Formula & Case & Functional & Remark & Result \\
\hline
amorphous zirconium-silicon-oxygen (16.7 at.% Zr, 16.7 at.% Si and 66.7 at.% O) & zirconium-site hafnium (HfZr) & DFT-HSE06 & this method failed its lab check; a learned potential made the glass; the carrier often lies away from the defect & standard deviation of the thermodynamic transition level ε(0/-1) with respect to the VBM, over sites 0.13 eV \\
amorphous SiO2 & Ge on Si's site & DFT-HSE06 & this method failed its lab check; a learned potential made the glass; HSE06 spreads holes too much in silica; often metastable & standard deviation of the thermodynamic transition level ε(+1/0) with respect to the VBM, over sites 0.19 eV \\
hydrogenated amorphous silicon, with 10% H & vacancy on the hydrogen site (VH) & DFT-HSE06 & this method failed its lab check in oxides; a learned potential made the glass & standard deviation of the thermodynamic transition level ε(+1/0) with respect to the VBM, over sites 0.14 eV; standard deviation of the thermodynamic transition level ε(0/-1) with respect to the VBM, over sites 0.18 eV \\
amorphous tantalum-oxygen (28.6 at.% Ta and 71.4 at.% O) & nitrogen at an interstitial site (N_i) & DFT-HSE06 & this method failed its lab check; a learned potential made the glass & standard deviation of the thermodynamic transition level ε(+1/-3) with respect to the VBM, over sites 0.18 eV \\
amorphous aluminum-oxygen (40 at.% Al and 60 at.% O) & aluminum-site thallium (TlAl) & DFT-HSE06 & this method failed its lab check; a learned potential made the glass & standard deviation of the thermodynamic transition level ε(0/-1) with respect to the VBM, over sites 0.46 eV; standard deviation of the thermodynamic transition level ε(-1/-2) with respect to the VBM, over sites 0.46 eV; standard deviation of the thermodynamic transition level ε(0/-2) with respect to the VBM, over sites 0.31 eV \\